Calculated properties

tetragonal Y2RuSn (P4/mmm) was studied in DFT (r2SCAN), where its elastic constant (C11) equals 161 GPa, its elastic constant (C12) equals 30.3 GPa, its elastic constant (C13) equals 63.1 GPa, its elastic constant (C33) equals 94.4 GPa, its elastic constant (C44) equals 33.0 GPa and its elastic constant (C66) equals 20.0 GPa.
orthorhombic RhZn6 (Cmmm) was studied in DFT (r2SCAN), where its elastic constant (C44) equals 54.4 GPa, its elastic constant (C55) equals 65.2 GPa and its elastic constant (C66) equals 79.9 GPa.
monoclinic C14H4N2O8Pb2 (C2/c) was studied in r2SCAN+rVV10, where its elastic constant (C46) equals 0.9 GPa.
Within r2SCAN+U, monoclinic YMnTeO6 (C2/c) is found to have an elastic constant (C11) of 265 GPa, an elastic constant (C12) of 116 GPa, an elastic constant (C13) of 99.9 GPa, an elastic constant (C22) of 301 GPa, an elastic constant (C23) of 102 GPa and an elastic constant (C33) of 188 GPa.
trigonal SrSiTeO6 (P312) was studied in DFT (r2SCAN), where its elastic constant (C11) equals 293 GPa, its elastic constant (C12) equals 116 GPa, its elastic constant (C13) equals 57.4 GPa, its elastic constant (C33) equals 145 GPa, its elastic constant (C44) equals 48.0 GPa and its elastic constant (C15) equals -22.1 GPa.
MgSnAsP (I212121) was studied in r2SCAN+rVV10, where its elastic constant (C44) equals 37.7 GPa, its elastic constant (C55) equals 37.9 GPa and its elastic constant (C66) equals 34.4 GPa.
Within DFT (r2SCAN), monoclinic TaNi3 is found to have an elastic constant (C44) of 71.6 GPa, an elastic constant (C55) of 83.9 GPa, an elastic constant (C66) of 94.7 GPa, an elastic constant (C15) of 10.8 GPa, an elastic constant (C25) of -11.1 GPa and an elastic constant (C35) of -1.0 GPa.
Within DFT (r2SCAN), Ni3Ge4 (C2/m) is found to have an elastic constant (C46) of 11.9 GPa.